AlBNP in Pmc21, +3% equibiaxial strain in (100) by DFT-r2SCAN → lattice parameter a 3.181 Å, lattice parameter b 5.885 Å, c lattice constant 5.170 Å, density 2.840 g/cc, average nearest-neighbour interatomic distance 1.798 Å, min. Al–1NN distance 1.920 Å
Pb2Sn4Se5Te in P3m1, In-for-Sn substitution (InSn) (site 2 of 4), 1 out of 12 by DFT-r2SCAN → lattice parameter a 4.330 Å, c lattice constant 21.23 Å, average bond length at the dopant site (6 nearest neighbors) 3.018 Å, relative variation of the volume per atom -1.784 %